First-principles data

MgRh3In2 (space group P-3m1), (10-10) surface, 3.9 Å film | PBEsol+DMFT | electronic heat capacity coefficient γ 22.668 mJ/(mol K²)
CuYO$_3$ (space group R$\bar{3}$c), +1.6% biaxial strain in the (0001) plane, other dimensions held | PBEsol+DMFT | electronic heat capacity coefficient γ 4.495 mJ/(mol K²)
WMo$_2$Ta$_3$B$_6$ (space group C2) | PBEsol+DMFT | electronic heat capacity coefficient γ 10.66 mJ/(mol K²)
B27-TiB, +4.5% uniaxial strain along [100] | PBEsol+DMFT | electronic heat capacity coefficient γ 2.676 mJ/(mol K²) [observed: unstrained TiB (Pnma): Sommerfeld coefficient 2.96 mJ/(mol K²)]
ordered Ru$_2$Ge$_{0.5}$Si$_{0.5}$ (space group P4/mmm) | PBEsol+DMFT | electronic heat capacity coefficient γ 11.055 mJ/(mol K²)
AgCo (space group R$\bar{3}$m), at 8 GPa | PBEsol+DMFT | electronic heat capacity coefficient γ 66.94 mJ/(mol K²)
Al$_5$Co$_2$Ta(100) slab (space group I4/mmm), 5.8 Å film | PBEsol+DMFT | electronic heat capacity coefficient γ 31.008 mJ/(mol K²)
Hf2Fe7 (space group C2/m), +3.38% shear strain between [100] and [010] | PBEsol+DMFT | electronic heat capacity coefficient γ 158.31 mJ/(mol K²)
NiAuP (space group P4/nmm) | PBEsol+DMFT | electronic heat capacity coefficient γ 4.893 mJ/(mol K²)
Ni$_5$Co (space group C2/m) | PBEsol+DMFT | electronic heat capacity coefficient γ 140.10 mJ/(mol K²)
Fe$_4$TiMg (space group F$\bar{4}$3m), +0.5% uniaxial strain along [111] | PBEsol+DMFT | electronic heat capacity coefficient γ 66.24 mJ/(mol K²)
PdSrS$_2$O (space group Cmcm) | PBEsol+DMFT | electronic heat capacity coefficient γ 8.390 mJ/(mol K²)
Pd$_2$Fe$_2$Sc$_3$Zr (space group I4mm) | PBEsol+DMFT | electronic heat capacity coefficient γ 14.352 mJ/(mol K²)
PdPt$_2$TeSe$_5$ (space group Cm) | PBEsol+DMFT | electronic heat capacity coefficient γ 6.372 mJ/(mol K²)
Au$_4$Cu$_4$Ru (space group I4/mmm) | PBEsol+DMFT | electronic heat capacity coefficient γ 24.867 mJ/(mol K²)
V$_2$Nb$_2$B$_3$ (space group C2/m) | PBEsol+DMFT | electronic heat capacity coefficient γ 9.296 mJ/(mol K²)